[HSE06+D3] C4H5F3O3 (P-1), at 3 GPa: maximum first-shell C–neighbour separation r_max = 1.531 angstrom, volume strain εV = -12.86 %